Computed values

Q: What does r2SCAN meta-GGA give for monoclinic CuNi2Y2 in C2/c, monoclinic?
A: The elastic constant (C46) is 7.0 GPa.